Calculated properties

Compound	Symmetry	System	Method	Result	measured
Ge2Si	I41/amd	+3% biaxial strain in the (001) plane	PET-OMAD-S (machine-learned potential)	lattice thermal conductivity (κ_xx + κ_yy + κ_zz)/3 at 300 K 43.00 W/(m K); in-plane (⊥ c) lattice thermal conductivity at 300 K 50.12 W/(m K); κ_ph ∥ c at 300 K 28.76 W/(m K); average lattice thermal conductivity of the isotopically pure crystal at 300 K 50.28 W/(m K)	-
zinc-blende beryllium sulfide	F4̄3m	uniaxially strained by +2.4% along [111]	PET-MAD-S 1.6 (machine-learned potential)	lattice thermal conductivity (κ_xx + κ_yy + κ_zz)/3 at 300 K 133.4 W/(m K); in-plane (⊥ c) lattice thermal conductivity at 300 K 137.9 W/(m K); κ_ph ∥ c at 300 K 124.4 W/(m K); average lattice thermal conductivity of the isotopically pure crystal at 300 K 143.2 W/(m K)	-
rock-salt barium telluride	Fm3̄m	-	PET-OMat-S (machine-learned potential)	lattice thermal conductivity (κ_xx + κ_yy + κ_zz)/3 at 300 K 6.241 W/(m K); average lattice thermal conductivity of the isotopically pure crystal at 300 K 6.400 W/(m K)	-
tetragonal Al₃PSb₂	I4̄m2	-	PET-OMat-S (machine-learned potential)	lattice thermal conductivity (κ_xx + κ_yy + κ_zz)/3 at 300 K 22.69 W/(m K); in-plane (⊥ c) lattice thermal conductivity at 300 K 25.43 W/(m K); average lattice thermal conductivity of the isotopically pure crystal at 300 K 23.06 W/(m K)	-
NaCl-type strontium telluride	-	-	DFT (PBEsol)	lattice thermal conductivity (κ_xx + κ_yy + κ_zz)/3 at 300 K 9.214 W/(m K); average lattice thermal conductivity of the isotopically pure crystal at 300 K 9.509 W/(m K)	-
tetragonal ordered GaP₀.₇₅As₀.₂₅	P4̄m2	-	PET-MAD-S 1.6 (machine-learned potential)	lattice thermal conductivity (κ_xx + κ_yy + κ_zz)/3 at 300 K 40.11 W/(m K); in-plane (⊥ c) lattice thermal conductivity at 300 K 43.42 W/(m K); κ_ph ∥ c at 300 K 33.49 W/(m K); average lattice thermal conductivity of the isotopically pure crystal at 300 K 41.54 W/(m K)	-
wurtzite beryllium telluride	-	-	PET-OMAD-S (machine-learned potential)	lattice thermal conductivity (κ_xx + κ_yy + κ_zz)/3 at 300 K 71.24 W/(m K); in-plane (⊥ c) lattice thermal conductivity at 300 K 71.21 W/(m K); κ_ph ∥ c at 300 K 71.29 W/(m K); average lattice thermal conductivity of the isotopically pure crystal at 300 K 141.4 W/(m K)	-
zinc-blende cadmium telluride	F4̄3m	biaxially strained by +1% in the (001) plane	PET-OMat-S (machine-learned potential)	lattice thermal conductivity (κ_xx + κ_yy + κ_zz)/3 at 300 K 5.770 W/(m K); in-plane (⊥ c) lattice thermal conductivity at 300 K 5.812 W/(m K); κ_ph ∥ c at 300 K 5.685 W/(m K); average lattice thermal conductivity of the isotopically pure crystal at 300 K 5.868 W/(m K)	unstrained CdTe (F-43m): thermal conductivity = 0.06 W/(cm K) (298 K, approximate value); unstrained CdTe (sphalerite, F-43m): thermal conductivity = 5.85 W/(m K) (300 K); unstrained CdTe (zincblende, F-43m): thermal conductivity = 0.0628 W/(cm K) (approximate)
wurtzite silicon carbide	-	uniaxially strained by -2.4% along [0001]	PET-MAD-S 1.6 (machine-learned potential)	lattice thermal conductivity (κ_xx + κ_yy + κ_zz)/3 at 300 K 543.2 W/(m K); in-plane (⊥ c) lattice thermal conductivity at 300 K 571.7 W/(m K); κ_ph ∥ c at 300 K 486.1 W/(m K); average lattice thermal conductivity of the isotopically pure crystal at 300 K 600.4 W/(m K)	unstrained SiC (6H, P63mc): thermal conductivity = 4.9 W/(cm K) (in the basal plane, 298 K), thermal conductivity = 273 W/(m K) (single crystal, along c, 300 K, semi-insulating); unstrained SiC (phase not stated): thermal conductivity = 4.9 W/(cm K) (substrate)
cubic ordered Mg₀.₇₅Zn₀.₂₅O	Pm3̄m	-	DFT (PBEsol)	lattice thermal conductivity (κ_xx + κ_yy + κ_zz)/3 at 300 K 21.28 W/(m K); average lattice thermal conductivity of the isotopically pure crystal at 300 K 22.12 W/(m K)	-
wurtzite ZnO	P63mc	+2% uniaxial strain along [0001]	PET-OMAD-S+D3(BJ) (machine-learned potential)	lattice thermal conductivity (κ_xx + κ_yy + κ_zz)/3 at 300 K 44.73 W/(m K); in-plane (⊥ c) lattice thermal conductivity at 300 K 41.05 W/(m K); κ_ph ∥ c at 300 K 52.07 W/(m K); average lattice thermal conductivity of the isotopically pure crystal at 300 K 49.68 W/(m K)	unstrained ZnO (P63mc): thermal conductivity = 54 W/(m K) (single crystal, along c, 300 K); unstrained ZnO (wurtzite, P63mc): thermal conductivity = 60 W/(m K) (300 K), thermal conductivity = 60 W/(m K) (in the basal plane)
trigonal C₂PtRb₂	P3̄m1	biaxially strained by -1.5% in the (0001) plane	PET-OMat-S (machine-learned potential)	lattice thermal conductivity (κ_xx + κ_yy + κ_zz)/3 at 300 K 6.586 W/(m K); in-plane (⊥ c) lattice thermal conductivity at 300 K 1.484 W/(m K); κ_ph ∥ c at 300 K 16.79 W/(m K); average lattice thermal conductivity of the isotopically pure crystal at 300 K 6.641 W/(m K)	-
rock-salt lithium fluoride	-	uniaxially strained by +1% along [001]	PET-MAD-S 1.6 (machine-learned potential)	lattice thermal conductivity (κ_xx + κ_yy + κ_zz)/3 at 300 K 12.82 W/(m K); in-plane (⊥ c) lattice thermal conductivity at 300 K 13.12 W/(m K); κ_ph ∥ c at 300 K 12.21 W/(m K); average lattice thermal conductivity of the isotopically pure crystal at 300 K 12.90 W/(m K)	unstrained LiF (Fm-3m): thermal conductivity = 0.113 W/(cm K) (single crystal, at 273 or 293 K)
c-boron arsenide	-	biaxially strained by -2.4% in the (111) plane	PET-OMAD-S (machine-learned potential)	lattice thermal conductivity (κ_xx + κ_yy + κ_zz)/3 at 300 K 618.1 W/(m K); in-plane (⊥ c) lattice thermal conductivity at 300 K 633.5 W/(m K); κ_ph ∥ c at 300 K 587.1 W/(m K); average lattice thermal conductivity of the isotopically pure crystal at 300 K 658.0 W/(m K)	unstrained BAs (zincblende, F-43m): thermal conductivity = 1180 W/(m K) (single crystal, 298 K, isotopically pure 11B, highest of many spots, time-domain thermoreflectance), thermal conductivity = 1200 W/(m K) (single crystal, two-step CVT growth), thermal conductivity = 1260 W/(m K) (single crystal, 298 K, isotopically pure 10B, highest of many spots, time-domain thermoreflectance)
antifluorite beryllium carbide	-	biaxially strained by +1.5% in the (001) plane	PET-OMat-S (machine-learned potential)	lattice thermal conductivity (κ_xx + κ_yy + κ_zz)/3 at 300 K 90.40 W/(m K); in-plane (⊥ c) lattice thermal conductivity at 300 K 92.07 W/(m K); κ_ph ∥ c at 300 K 87.04 W/(m K); average lattice thermal conductivity of the isotopically pure crystal at 300 K 91.46 W/(m K)	unstrained Be2C (CaF2 type, Fm-3m): thermal conductivity = 21 W/(m K); unstrained Be2C (cubic, Fm-3m): thermal conductivity = 20.9 W/(m K), thermal conductivity = 21 W/(m K) (293 K)
antifluorite lithium selenide	Fm3̄m	2 GPa	PET-OMat-S+D3(BJ) (machine-learned potential)	lattice thermal conductivity (κ_xx + κ_yy + κ_zz)/3 at 300 K 20.56 W/(m K); average lattice thermal conductivity of the isotopically pure crystal at 300 K 23.91 W/(m K)	-
rhombohedral AlBN₂	R3m	uniaxially strained by +1% along [0001]	PET-OMAD-S (machine-learned potential)	lattice thermal conductivity (κ_xx + κ_yy + κ_zz)/3 at 300 K 36.97 W/(m K); in-plane (⊥ c) lattice thermal conductivity at 300 K 34.66 W/(m K); κ_ph ∥ c at 300 K 41.59 W/(m K); average lattice thermal conductivity of the isotopically pure crystal at 300 K 37.44 W/(m K)	-
ScAgSe2	P-3m1	-	PET-OMAD-S (machine-learned potential)	lattice thermal conductivity (κ_xx + κ_yy + κ_zz)/3 at 300 K 1.000 W/(m K); in-plane (⊥ c) lattice thermal conductivity at 300 K 1.150 W/(m K); κ_ph ∥ c at 300 K 0.700 W/(m K); average lattice thermal conductivity of the isotopically pure crystal at 300 K 1.002 W/(m K)	-
zinc-blende beryllium selenide	-	-	DFT (PBEsol)	lattice thermal conductivity (κ_xx + κ_yy + κ_zz)/3 at 300 K 109.9 W/(m K); average lattice thermal conductivity of the isotopically pure crystal at 300 K 268.3 W/(m K)	-
PbFCl-type lanthanum fluorosulfide	-	-	PET-OMat-S+D3(BJ) (machine-learned potential)	lattice thermal conductivity (κ_xx + κ_yy + κ_zz)/3 at 300 K 5.038 W/(m K); in-plane (⊥ c) lattice thermal conductivity at 300 K 5.211 W/(m K); κ_ph ∥ c at 300 K 4.692 W/(m K); average lattice thermal conductivity of the isotopically pure crystal at 300 K 5.045 W/(m K)	-
CdZnS2	P-4m2	-	PET-MAD-S 1.6 (machine-learned potential)	lattice thermal conductivity (κ_xx + κ_yy + κ_zz)/3 at 300 K 13.46 W/(m K); in-plane (⊥ c) lattice thermal conductivity at 300 K 14.32 W/(m K); κ_ph ∥ c at 300 K 11.73 W/(m K); average lattice thermal conductivity of the isotopically pure crystal at 300 K 14.34 W/(m K)	-
rhombohedral AsCa₂I	R3̄m	-	PET-OMAD-S (machine-learned potential)	lattice thermal conductivity (κ_xx + κ_yy + κ_zz)/3 at 300 K 1.777 W/(m K); in-plane (⊥ c) lattice thermal conductivity at 300 K 2.066 W/(m K); κ_ph ∥ c at 300 K 1.201 W/(m K); average lattice thermal conductivity of the isotopically pure crystal at 300 K 1.785 W/(m K)	-
antifluorite lithium oxide	-	-	PET-OMAD-S+D3(BJ) (machine-learned potential)	lattice thermal conductivity (κ_xx + κ_yy + κ_zz)/3 at 300 K 27.53 W/(m K); average lattice thermal conductivity of the isotopically pure crystal at 300 K 28.72 W/(m K)	-
wurtzite cadmium sulphide	-	1 GPa	PET-OMat-S (machine-learned potential)	lattice thermal conductivity (κ_xx + κ_yy + κ_zz)/3 at 300 K 14.30 W/(m K); in-plane (⊥ c) lattice thermal conductivity at 300 K 13.74 W/(m K); κ_ph ∥ c at 300 K 15.43 W/(m K); average lattice thermal conductivity of the isotopically pure crystal at 300 K 15.04 W/(m K)	CdS (P63mc) at ambient pressure: thermal conductivity = 0.2 W/(cm K) (300 K), thermal conductivity = 20 W/(m K) (along c, 300 K); CdS (greenockite, P63mc) at ambient pressure: thermal conductivity = 14 W/(m K) (in the basal plane)
half-Heusler PdSnTi	-	-	PET-MAD-S 1.6+D3(BJ) (machine-learned potential)	lattice thermal conductivity (κ_xx + κ_yy + κ_zz)/3 at 300 K 15.88 W/(m K); average lattice thermal conductivity of the isotopically pure crystal at 300 K 16.49 W/(m K)	-
trigonal ordered Ge₀.₂₅Si₀.₇₅	P3m1	-	PET-OMat-S (machine-learned potential)	lattice thermal conductivity (κ_xx + κ_yy + κ_zz)/3 at 300 K 64.66 W/(m K); in-plane (⊥ c) lattice thermal conductivity at 300 K 71.72 W/(m K); κ_ph ∥ c at 300 K 50.56 W/(m K); average lattice thermal conductivity of the isotopically pure crystal at 300 K 72.60 W/(m K)	Ge0.25Si0.75 (alloy, amorphous): thermal conductivity = 0.76 W/(m K) (298 K, sputtered film, out-of-plane), thermal conductivity = 0.76 W/(m K) (298 K, cross-plane, sputtered film), thermal conductivity = 0.76 W/(m K) (film, differential 3-omega)